First-principles data

HISS+SOC gives Te$_{2}$AsPCl$_{2}$ in Pm (remark: doubtful: it includes the strain energy of another functional's geometry) a formation energy referenced to the P3m1 phases of TeAsCl and TePCl of -45.64 meV/atom.